{"compound": "Ni₃ZnSi₂", "space_group": "P6/mmm", "system": "neutral Zn-on-Si antisite (ZnSi), calculated in a cell of 36 atoms", "method": "WC", "electronic density of states near the Fermi level (within about 0.4 eV) [states/eV per atom]": 0.432}
{"compound": "Hg₄SrBiAs", "space_group": "R3m", "system": "(1,1) superlattice", "method": "LDA", "electronic density of states near the Fermi level (within about 0.4 eV) [states/eV per atom]": 0.361}
{"compound": "TiNiAl2", "space_group": "P4/mmm", "system": "neutral Ti-on-Al antisite, 32-atom cell", "method": "PBEsol", "electronic density of states near the Fermi level (within about 0.4 eV) [states/eV per atom]": 0.621}
{"compound": "Ti₃Sn", "space_group": "Pm3̄m", "method": "OFR2", "electronic density of states near the Fermi level (within about 0.4 eV) [states/eV per atom]": 1.418}